First-principles data

Crystal  Space group  Method  Result
zircon-type ScAsO4  I4_1/amd  MACE-MPA-0 (machine-learned potential)  volume of the unit cell 290.8 Å³; number of formula units Z 4; volume per atom 12.12 Å³
PbGeCO  P3m1  r2SCAN+rVV10  volume of the unit cell 65.13 Å³; number of formula units Z 1; volume per atom 16.28 Å³
Pd2Pt2Cd8Mg3Zn  Fmm2  PET-OMAD-S (machine-learned potential)  volume of the unit cell 1120 Å³; number of formula units Z 4
ScLaPt2Al2  P-3m1  MACE-MPA-0 (machine-learned potential)  volume of the unit cell (6 atoms) 123.6 Å³
BaZrWN4  P2_1/m  r2SCAN+SOC  volume of the unit cell (14 atoms) 238.7 Å³; volume per atom 17.05 Å³
CsIr2S4  Pm  r2SCAN+rVV10  volume of the unit cell (Z = 1) 172.2 Å³
Pd3P  I-4  PET-OMat-S (machine-learned potential)  volume of the unit cell (Z = 8) 466.6 Å³
TbZnSn2  P4/nmm  GGA-PBEsol  volume of the unit cell (Z = 2) 178.7 Å³; volume per atom 22.34 Å³
CuAl3Sb2Te2  P-4m2  r²SCAN  volume of the unit cell 227.4 Å³; number of formula units Z 1; volume per atom 28.43 Å³
K5InSn3  P2_1/m  r²SCAN  volume of the unit cell (Z = 2) 742.0 Å³; volume per atom 41.22 Å³
ZrSSe  Pmn2_1  r2SCAN+rVV10  volume of the unit cell 296.2 Å³; number of formula units Z 4; volume per atom 24.68 Å³
Ta2NiPt9  P4/mmm  r²SCAN  volume of the unit cell 183.0 Å³; number of formula units Z 1
RbScGeBr6  P312  GGA-PBEsol  volume of the unit cell (Z = 1) 321.1 Å³
SrNb2O6  C2/m  SevenNet-0 (machine-learned potential)  volume of the unit cell 276.4 Å³; number of formula units Z 2
Sr2PbNbO6  P4/mmm  SevenNet-0 (machine-learned potential)  volume of the unit cell (Z = 1) 152.0 Å³
β-Li3Sb  -  GGA-PBEsol  volume of the unit cell (16 atoms) 273.5 Å³
TiCu2Sn  P4/mmm  GGA-PBEsol  volume of the unit cell 60.04 Å³; number of formula units Z 1
LaY2Sc3O9  Cm  GGA-PBEsol  volume of the unit cell (Z = 2) 380.4 Å³
Sc6Ti21C26  Fm-3m  GGA-PBEsol  volume of the unit cell (Z = 4) 2232 Å³; volume per atom 10.53 Å³
AgCuAl2  Pmm2  GGA-PBEsol  volume of the unit cell 59.04 Å³; number of atoms in the cell 4
HfVO4  Pc  PET-OMat-S (machine-learned potential)  volume of the unit cell (Z = 2) 130.9 Å³
YRh2Si  R-3m  r2SCAN+rVV10  volume of the unit cell (hexagonal axes, Z = 9) 589.3 Å³; volume per atom 16.37 Å³
CdZnNb2S7  C2  GGA-PBEsol  volume of the unit cell 510.4 Å³; number of atoms in the cell 22
Sr2RuSnO6  P4/mbm  SevenNet-0 (machine-learned potential)  volume of the unit cell 263.7 Å³; number of atoms in the cell 20
BaPd5  P6/mmm  r²SCAN  volume of the unit cell (6 atoms) 116.0 Å³; volume per atom 19.33 Å³
Rb2Hg3Te4  Ibam  GGA-PBE  volume of the unit cell (Z = 4) 1412 Å³
LaNiAl3  I-4m2  SevenNet-l3i5 (machine-learned potential)  volume of the unit cell 193.9 Å³; number of atoms in the cell 10
hexagonal Ag2O  P-3m1  r²SCAN  volume of the unit cell 42.70 Å³; number of formula units Z 1
CsSbCl4F2  P4_2/m  r2SCAN+rVV10  volume of the unit cell 518.2 Å³; number of atoms in the cell 16
YbPdIr  Imma  r2SCAN-L  volume of the unit cell 215.9 Å³; number of formula units Z 4; volume per atom 17.99 Å³
LiBiSb7InTe14  Pm  LDA  volume of the unit cell 724.5 Å³; number of atoms in the cell 24
CaLa2Te3  P-3m1  OFR2  volume of the unit cell (Z = 1) 194.2 Å³